compound & space group & functional & remark & Drude plasma energy ħω_p along the c axis [eV] & bulk resistivity × MFP, c direction [10⁻¹⁶ Ω m²] \\
\hline
Rh₂TiZn & P4/mmm, #123 & r²SCAN & doubtful & 1.184 & 106.4 \\